Calculated properties

Calculations on scheelite YbPO₄ (at 300 K) with r2SCAN yield a percentage ratio of third-order to harmonic forces under classical thermal sampling of 13, a four-phonon percentage of the total scattering rate of heat-carrying phonons of 3 and a tunnelling contribution as a percentage of thermal conductivity of 3. With r2SCAN, we obtain for Y5Ge3 in P63/mcm (at 600 K) a percentage ratio of third-order to harmonic forces under classical thermal sampling of 21, a four-phonon percentage of the total scattering rate of heat-carrying phonons of 18 and a tunnelling contribution as a percentage of thermal conductivity of 13.